Computed values

[r²SCAN+rVV10] C4H4N2S2 (P21/c): theoretical density = 1.66 g/cm3, signed distance to the hull of all other phases (positive above) = 154 meV atom⁻¹, cohesion energy = 4.70 eV/atom
[r2SCAN] Y2PdCu3 (Pmc2_1), without spin polarization: theoretical density = 7.23 g/cm3, cohesion energy = 4.43 eV/atom, D(EF) = 0.714 per eV per atom
[r²SCAN+U+rVV10] Ta2MoO7 (P4/mmm): theoretical density = 7.41 g/cm3, signed distance to the hull of all other phases (positive above) = 224 meV atom⁻¹
[r2SCAN] La23HfAl72 (P-6m2): theoretical density = 4.15 g/cm3, signed distance to the hull of all other phases (positive above) = 14 meV atom⁻¹, cohesion energy = 4.17 eV/atom, D(EF) = 0.36 per eV per atom
[r2SCAN] D019 WIr3: theoretical density = 21.86 g/cm3, signed distance to the hull of all other phases (positive above) = -65 meV atom⁻¹, cohesion energy = 7.70 eV/atom, D(EF) = 0.50 per eV per atom
[r2SCAN] Fe7Ni2 (P-3m1): theoretical density = 8.08 g/cm3, signed distance to the hull of all other phases (positive above) = 24 meV atom⁻¹, cohesion energy = 4.70 eV/atom, D(EF) = 0.58 per eV per atom
[r²SCAN+rVV10] HgReO3 (P4/nmm): theoretical density = 9.11 g/cm3, signed distance to the hull of all other phases (positive above) = 74 meV atom⁻¹, cohesion energy = 4.80 eV/atom, D(EF) = 0.20 per eV per atom
[r²SCAN+rVV10] FeAlSb (P3m1): theoretical density = 5.45 g/cm3, signed distance to the hull of all other phases (positive above) = 58 meV atom⁻¹, cohesion energy = 3.95 eV/atom, D(EF) = 0.25 per eV per atom